Pd$_{2}$Sc (space group Fd$\bar{3}$m) / PBEsol+DMFT / γ: 3.822 mJ/(mol K²)
Ca$_{12}$LaSr$_{3}$ (space group P4/mmm) / r2SCAN / E_above_hull: 26 meV atom⁻¹ / cohesion energy: 2.12 eV/atom / density of states at the Fermi energy: 1.03 per eV per atom / unenhanced Sommerfeld coefficient γ: 38.7 mJ/(mol K²) / density ρ: 2.01 g/cm³